DFT results

## potassium lanthanum tantalum oxide KLa2TaO6 (C2/m, monoclinic)
r2SCAN results
rms displacement at 298 K (K, a): 0.099 Å
rms displacement at 298 K (K, b): 0.111 Å
rms displacement at 298 K (K, c): 0.119 Å
rms displacement at 298 K (La, a): 0.070 Å
rms displacement at 298 K (La, b): 0.068 Å
rms displacement at 298 K (La, c): 0.072 Å

## strontium rhodium boride SrRh2B2 (Fddd, orthorhombic)
r2SCAN results
rms displacement at 298 K (B, a): 0.090 Å
rms displacement at 298 K (B, b): 0.077 Å
rms displacement at 298 K (B, c): 0.077 Å

## strontium lutetium niobium oxide Sr2LuNbO6 (P21/c, monoclinic)
r2SCAN results
rms displacement at 298 K (Sr, a): 0.085 Å
rms displacement at 298 K (Sr, b): 0.089 Å
rms displacement at 298 K (Sr, c): 0.087 Å
rms displacement at 298 K (Lu, a): 0.061 Å
rms displacement at 298 K (Lu, b): 0.060 Å
rms displacement at 298 K (Lu, c): 0.062 Å

## As2GeZn (P-4m2, tetragonal)
r2SCAN results
rms displacement at 298 K (Zn, c): 0.103 Å
rms displacement at 298 K (Zn, perpendicular to c): 0.103 Å
rms displacement at 298 K (Ge, c): 0.089 Å
rms displacement at 298 K (Ge, perpendicular to c): 0.086 Å
rms displacement at 298 K (As, c): 0.086 Å
rms displacement at 298 K (As, perpendicular to c): 0.088 Å